DFT results

We ran r2SCAN meta-GGA on Th3CmO8 (space group R-3m) and found that its heat of formation is -3.89 eV per atom.